Pnma Ca3SiO(100) on F-43m GaP(110) / r2SCAN+rVV10 with HSE06 band edges / valence offset (film less substrate): 0.91 eV / conduction offset (film less substrate): -0.75 eV
CdF2(111)/XeF4(100) heterointerface / r2SCAN+rVV10 with HSE06 band edges / valence offset (film less substrate): 0.659 eV / conduction offset (film less substrate): 1.24 eV
YN(100)/AlF3(01-12) heterointerface / r2SCAN+rVV10 with HSE06 band edges / valence offset (film less substrate): 9.41 eV / conduction offset (film less substrate): -0.271 eV
Cc Cu2SnS3(010) on Pnma YScO3(100) / r2SCAN+rVV10 with HSE06 band edges / valence offset (film less substrate): 3.18 eV / conduction offset (film less substrate): -2.52 eV
B(11-20)/ScF3(110) heterointerface / r2SCAN+rVV10 with HSE06 band edges / valence offset (film less substrate): 7.39 eV / conduction offset (film less substrate): 0.65 eV
hexagonal BN(0001)/DyCl3(010) heterointerface / r2SCAN+rVV10 with HSE06 band edges (remark: 4f levels left out) / valence offset (film less substrate): 1.83 eV / conduction offset (film less substrate): 2.56 eV
Si3Ge(112) [diamond structure (110)]/CuAlS2(110) heterointerface / r2SCAN+rVV10 with dielectric-dependent hybrid r2SCAN band edges (remark: not checked against measurements) / valence offset (film less substrate): 1.78 eV
I4/mcm Ba3SiO5(001) on P21 HfZrO4(001) [ferroelectric hafnia (100)] / r2SCAN+rVV10 with HSE06 band edges / valence offset (film less substrate): 1.96 eV / conduction offset (film less substrate): 1.18 eV
BAs(111)A/BeS(111)B heterointerface, fit 2 / r2SCAN+rVV10 with HSE06 band edges (remark: not checked against measurements) / valence offset (film less substrate): 2.97 eV / conduction offset (film less substrate): 0.64 eV
cubic CdSe(110)/CuInTe2(110) heterointerface / r2SCAN+rVV10 with dielectric-dependent hybrid r2SCAN band edges / valence offset (film less substrate): -1.33 eV
Ca3WO6(10-1)/hexagonal Si3N4(10-10) heterointerface / r2SCAN+rVV10 with HSE06 band edges / valence offset (film less substrate): -1.95 eV / conduction offset (film less substrate): -3.12 eV
P63mc InN(10-10) on P63mc GaN(11-20) / HSE06 (remark: this method missed its lab check) / valence offset (film less substrate): 0.63 eV / conduction offset (film less substrate): -1.90 eV; vs experimental value: the interface of InN with GaN: valence band offset = 0.59 eV (in size, listed as GaN/InN, c-sapphire substrate), conduction band offset = 1.68 eV (in size, (0001) face, InN on GaN(0001), I-V)
CuInS2(110)/AlInP2(100) [zincblende (110)] heterointerface / r2SCAN+rVV10 (remark: not checked against measurements) / valence offset (film less substrate): 0.35 eV / conduction offset (film less substrate): -1.10 eV
F-43m GaN(111)A on Pbam Ca2SnO4(010) / r2SCAN+rVV10 with HSE06 band edges / valence offset (film less substrate): 1.13 eV / conduction offset (film less substrate): -0.34 eV
SiC(110) [F-43m]/AlP(110) heterointerface / r2SCAN+rVV10 with HSE06 band edges / valence offset (film less substrate): -0.311 eV / conduction offset (film less substrate): -0.352 eV
BeTe(110)/Bi2O2Te(103) heterointerface / r2SCAN+rVV10 with HSE06 band edges / valence offset (film less substrate): 0.13 eV
Fd-3m Si(100) on P43212 ZnP2(001) / r2SCAN+rVV10 with HSE06 band edges / valence offset (film less substrate): 0.95 eV / conduction offset (film less substrate): -0.06 eV
P-4m2 CdZnTe2(112) [zincblende (110)] on Pna21 LiB3O5(100) / r2SCAN+rVV10 with HSE06 band edges / valence offset (film less substrate): 4.37 eV / conduction offset (film less substrate): -2.52 eV
t-ZrO2(100)/Si(100) heterointerface / r2SCAN+rVV10 with HSE06 band edges / valence offset (film less substrate): -3.96 eV / conduction offset (film less substrate): 0.615 eV; vs experimental value: the interface of Si with ZrO2: valence band offset = 3.1 eV (in size, XPS and AES), conduction band offset = 2 eV (ZrO2's edge is the higher, film, internal photoemission)
Ga2AsP(100) [zincblende (110)]/BaF2(111) heterointerface / r2SCAN+rVV10 with HSE06 band edges / valence offset (film less substrate): 5.46 eV / conduction offset (film less substrate): -1.61 eV
TiS3(001)/MgNb2O6(010) heterointerface / r2SCAN+rVV10 with HSE06 band edges / valence offset (film less substrate): 2.07 eV / conduction offset (film less substrate): -2.02 eV
RuGe(110)/Ca3BiN(110) heterointerface / r2SCAN+rVV10 with HSE06 band edges / valence offset (film less substrate): -0.0274 eV / conduction offset (film less substrate): -0.186 eV
R-3m RbLuSe2(10-14) on F-43m InP(110) / r2SCAN+rVV10 with HSE06 band edges / valence offset (film less substrate): -0.0924 eV / conduction offset (film less substrate): 1.18 eV
TiS2(0001)/Ge(111) heterointerface / r2SCAN+rVV10 with HSE06 band edges / valence offset (film less substrate): -0.138 eV / conduction offset (film less substrate): -0.194 eV
CaI2(0001)/NiPS3(001) heterointerface / r2SCAN+rVV10 with HSE06 band edges / valence offset (film less substrate): 0.0273 eV / conduction offset (film less substrate): 1.31 eV
P42/mnm GeO2(101) on P63/mmc BN(0001) / r2SCAN+rVV10 with HSE06 band edges / valence offset (film less substrate): -2.16 eV / conduction offset (film less substrate): -3.92 eV
BaGeO3(001)/AlF3(0001) heterointerface / r2SCAN+rVV10 with HSE06 band edges / valence offset (film less substrate): 4.06 eV / conduction offset (film less substrate): -1.18 eV
Fm-3m KF(100) on P-4m2 AlInP2(001) [zincblende (100)] / r2SCAN+rVV10 with HSE06 band edges / valence offset (film less substrate): -4.62 eV / conduction offset (film less substrate): 1.59 eV
LiBr(100)/ZnAl2Se4(100) heterointerface / r2SCAN+rVV10 with HSE06 band edges / valence offset (film less substrate): 0.42 eV / conduction offset (film less substrate): 3.33 eV
P4/mmm Ca3BN3(100) on P42/mnm TiO2(110) / r2SCAN+rVV10 with HSE06 band edges / valence offset (film less substrate): 2.75 eV / conduction offset (film less substrate): 0.666 eV
GaSb(111)B/MoSe2(0001) heterointerface, fit 2 / r2SCAN+rVV10 with HSE06 band edges / valence offset (film less substrate): 1.12 eV / conduction offset (film less substrate): 0.332 eV
CuGaSe2(101)/ZnSiAs2(101) heterointerface, fit 2 / r2SCAN+rVV10 with dielectric-dependent hybrid r2SCAN band edges (remark: this method missed its lab check) / valence offset (film less substrate): -0.46 eV / conduction offset (film less substrate): -0.92 eV